Simulation summary

At the r2SCAN + spin-orbit coupling level, holes in Ag2CuTaTe4 in P-42m shows a Seebeck coefficient at 300 K (doping 1e+18 per cm³) of 436 μV/K, a Seebeck coefficient at 300 K (doping 1e+19 per cm³) of 245 μV/K, a Seebeck coefficient at 300 K (doping 1e+20 per cm³) of 107 μV/K and a Seebeck coefficient at 300 K (doping 1e+21 per cm³) of 41 μV/K.

At the r2SCAN+U+rVV10 level, cesium chromium triiodide (CsCrI3) in Pbcn, no. 60 shows a sizes of spin moments (with spin-orbit coupling, Cr) of 3.73 μB.

At the r2SCAN level, Sr2MgGa in Fm-3m shows a states at the Fermi level of 0.70 per eV per atom.

At the HSE12s level, Y3PdAg2 in P-3m1, no. 164 shows a lowest optical phonon at the zone centre (negative if imaginary) of 39.96 cm⁻¹.

At the r2SCAN level, Ti(CO3)2 in Pa-3 (temperature: 300) shows a lattice thermal conductivity in its best direction at 300 K by the Boltzmann equation in r2SCAN of 1.32 W/(m K), a mean lattice thermal conductivity with one isotope of each element at 300 K by the Boltzmann equation in r2SCAN of 1.32 W/(m K), a share of the heat-carrying phonons' scattering that is by four-phonon collisions at 300 K by the Boltzmann equation in r2SCAN of 36.7 %, a free path beyond which half of the heat is carried at 300 K by the Boltzmann equation in r2SCAN of 2.6 nm, a lattice thermal conductivity along a at 300 K by the Boltzmann equation in r2SCAN of 1.32 W/(m K) and a lattice thermal conductivity along b at 300 K by the Boltzmann equation in r2SCAN of 1.32 W/(m K).

At the HSE06 level, the point defect H_i in Hg2GeO4 in Fddd, no. 70 shows a transition level above valence band (+1/0) of 2.24 eV and a transition level below conduction band (+1/0) of 0.04 eV.

At the r2SCAN level, Zn3GaAlSe6 in R3 (at 300 K) shows a lattice thermal conductivity (a) of 6.2 W/(m K), a lattice thermal conductivity (b) of 6.2 W/(m K) and a lattice thermal conductivity (c) of 7.1 W/(m K).

According to PBEsol, the point defect Va_Nb^{0} (site 1 of 2) in niobium gallium carbide (Nb2GaC) in R3m, no. 160 (28 atoms per supercell, pure elements as reference) has a formation energy of 3.92 eV.